compound  space group  case  theory  surface ionisation energy [eV]
(0001) Ca4GeSi surface  R-3m  terminated by Ca over Ge, from the bulk band edges  HSE06 hybrid DFT  3.16